Calculated properties

crystal	space group	system	theory	result
Ba2Ag3InGe4	P-4m2	-	r²SCAN	reflectance (λ = 450 nm) 49 %; reflectance (λ = 550 nm) 47 %; reflectance (λ = 633 nm) 45 %; reflectance (λ = 650 nm) 44 %
Rh4AsTe3	Pmm2	-	r²SCAN	ΔHf -0.35 eV per atom
FeTi3(PO4)6	R3	-	r²SCAN+U	μ_0M_s 0.20 T
Ti3TaC2	R-3m	-	r²SCAN	real part of the dielectric constant at a wavelength of 633 nm 0.15; imaginary part of the dielectric constant at a wavelength of 633 nm 18
Ir3Zn2Ga	Cmmm	-	r²SCAN	absorption cross section per unit volume of a small sphere in water from 400 to 700 nm 19 μm²/μm³; absorption cross section per unit volume of a small sphere in water from 700 to 1350 nm 8.7 μm²/μm³
Mg3Ni5Pt	P6322	(10-10) surface	r²SCAN	surface formation energy 1.76 J/m2
BiPdO4	Cmmm	(201) surface	r²SCAN	electron work function 6.32 eV
Ga3AlSe4	P3m1	-	r²SCAN	shear modulus 15 GPa; tensile modulus 36 GPa